r2SCAN meta-GGA run on Mg3Rh3Si8 (space group F-43m, cubic) finished: zz component of the Rh electric-field-gradient tensor in its principal axis system = -1.93 ×10²¹ V/m², EFG asymmetry parameter η at the Rh site = 0.30
r2SCAN meta-GGA run on FePt4CuGa2 (space group P4/mmm, tetragonal) finished: zz component of the Fe electric-field-gradient tensor in its principal axis system = 0.55 ×10²¹ V/m², EFG asymmetry parameter η at the Fe site = 0.00, zz component of the Cu electric-field-gradient tensor in its principal axis system = 1.11 ×10²¹ V/m², EFG asymmetry parameter η at the Cu site = 0.00, magnitude of e²qQ/h at the Cu site = 5.88 MHz, highest nuclear quadrupole resonance frequency of copper = 2.94 MHz
r2SCAN+rVV10 run on Cs2AgTaSe4 (space group Fddd, orthorhombic) finished: zz component of the Cs electric-field-gradient tensor in its principal axis system = 1.87 ×10²¹ V/m², EFG asymmetry parameter η at the Cs site = 0.29, magnitude of e²qQ/h at the Cs site = 0.155 MHz, highest nuclear quadrupole resonance frequency of cesium = 0.033 MHz, zz component of the Ag electric-field-gradient tensor in its principal axis system = -4.56 ×10²¹ V/m², EFG asymmetry parameter η at the Ag site = 0.21
r2SCAN meta-GGA run on Y2ScNi2 (space group C2/m, monoclinic) finished: zz component of the Sc electric-field-gradient tensor in its principal axis system = 1.28 ×10²¹ V/m², EFG asymmetry parameter η at the Sc site = 0.53, magnitude of e²qQ/h at the Sc site = 6.79 MHz, highest nuclear quadrupole resonance frequency of scandium = 1.41 MHz
r2SCAN meta-GGA run on Sc3SbP (space group Pmmn) finished: zz component of the Sb electric-field-gradient tensor in its principal axis system = 7.40 ×10²¹ V/m², EFG asymmetry parameter η at the Sb site = 0.44, magnitude of e²qQ/h at the Sb site = 97.1 MHz, highest nuclear quadrupole resonance frequency of antimony = 28.1 MHz, zz component of the P electric-field-gradient tensor in its principal axis system = 1.66 ×10²¹ V/m², EFG asymmetry parameter η at the P site = 0.11
r2SCAN meta-GGA run on U2Ti (space group P6/mmm) finished: zz component of the Ti electric-field-gradient tensor in its principal axis system = -1.88 ×10²¹ V/m², EFG asymmetry parameter η at the Ti site = 0.00, magnitude of e²qQ/h at the Ti site = 11.2 MHz, highest nuclear quadrupole resonance frequency of titanium = 2.40 MHz
r2SCAN meta-GGA run on V6GeSb (space group Pm-3, cubic) finished: zz component of the V electric-field-gradient tensor in its principal axis system = 1.22 ×10²¹ V/m², EFG asymmetry parameter η at the V site = 0.23, magnitude of e²qQ/h at the V site = 1.54 MHz, highest nuclear quadrupole resonance frequency of vanadium = 0.328 MHz, zz component of the Ge electric-field-gradient tensor in its principal axis system = 0.00 ×10²¹ V/m², zz component of the Sb electric-field-gradient tensor in its principal axis system = 0.00 ×10²¹ V/m²
r2SCAN+rVV10 run on Fr3Sb2Cl9 (space group P-3m1, trigonal) finished: zz component of the Sb electric-field-gradient tensor in its principal axis system = -5.74 ×10²¹ V/m², EFG asymmetry parameter η at the Sb site = 0.00, magnitude of e²qQ/h at the Sb site = 75.3 MHz, highest nuclear quadrupole resonance frequency of antimony = 22.6 MHz
r2SCAN meta-GGA run on NiAs-type CrSe (space group P63/mmc) finished: zz component of the Cr electric-field-gradient tensor in its principal axis system = -0.33 ×10²¹ V/m², EFG asymmetry parameter η at the Cr site = 0.00, magnitude of e²qQ/h at the Cr site = 1.20 MHz, highest nuclear quadrupole resonance frequency of chromium = 0.602 MHz, zz component of the Se electric-field-gradient tensor in its principal axis system = -0.48 ×10²¹ V/m², EFG asymmetry parameter η at the Se site = 0.00
r2SCAN meta-GGA run on Cu2Si (space group Cmcm, orthorhombic) finished: zz component of the Cu electric-field-gradient tensor in its principal axis system = 1.43 ×10²¹ V/m², EFG asymmetry parameter η at the Cu site = 0.86, magnitude of e²qQ/h at the Cu site = 7.61 MHz, highest nuclear quadrupole resonance frequency of copper = 4.24 MHz, zz component of the Si electric-field-gradient tensor in its principal axis system = 3.09 ×10²¹ V/m², EFG asymmetry parameter η at the Si site = 0.42
r2SCAN meta-GGA run on TiNbAl (space group Pnma, orthorhombic) finished: zz component of the Ti electric-field-gradient tensor in its principal axis system = -2.22 ×10²¹ V/m², EFG asymmetry parameter η at the Ti site = 0.13, magnitude of e²qQ/h at the Ti site = 13.2 MHz, highest nuclear quadrupole resonance frequency of titanium = 2.83 MHz, zz component of the Nb electric-field-gradient tensor in its principal axis system = 1.58 ×10²¹ V/m², EFG asymmetry parameter η at the Nb site = 0.40
r2SCAN meta-GGA run on NaAg2YF6 (space group C2/m, monoclinic) finished: zz component of the Y electric-field-gradient tensor in its principal axis system = -2.23 ×10²¹ V/m², EFG asymmetry parameter η at the Y site = 0.45
r2SCAN+rVV10 run on Cd2SnSiAs4 (space group I-42m) finished: zz component of the As electric-field-gradient tensor in its principal axis system = -18.8 ×10²¹ V/m², EFG asymmetry parameter η at the As site = 0.73, magnitude of e²qQ/h at the As site = 142 MHz, highest nuclear quadrupole resonance frequency of arsenic = 76.8 MHz
r2SCAN meta-GGA run on NiPtAl2 (space group P4/mmm, tetragonal) finished: zz component of the Ni electric-field-gradient tensor in its principal axis system = 1.03 ×10²¹ V/m², EFG asymmetry parameter η at the Ni site = 0.00, magnitude of e²qQ/h at the Ni site = 4.02 MHz, highest nuclear quadrupole resonance frequency of nickel = 2.01 MHz, zz component of the Al electric-field-gradient tensor in its principal axis system = 0.45 ×10²¹ V/m², EFG asymmetry parameter η at the Al site = 0.86
r2SCAN+rVV10 run on AgBi2S4 (space group Fd-3m) finished: zz component of the Ag electric-field-gradient tensor in its principal axis system = 0.00 ×10²¹ V/m², zz component of the Bi electric-field-gradient tensor in its principal axis system = -5.87 ×10²¹ V/m², EFG asymmetry parameter η at the Bi site = 0.00, magnitude of e²qQ/h at the Bi site = 59.9 MHz, highest nuclear quadrupole resonance frequency of bismuth = 9.99 MHz, zz component of the S electric-field-gradient tensor in its principal axis system = 3.81 ×10²¹ V/m²
r2SCAN meta-GGA run on AuIn3Sn2S8 (space group R3m, rhombohedral) finished: zz component of the In electric-field-gradient tensor in its principal axis system = -3.19 ×10²¹ V/m², EFG asymmetry parameter η at the In site = 0.89, magnitude of e²qQ/h at the In site = 59.5 MHz, highest nuclear quadrupole resonance frequency of indium = 9.25 MHz